DFT results

YPdScO4 (I4mm) | MACE-MPA-0 (machine-learned potential) | conventional cell volume (14 atoms): 177.2 Å³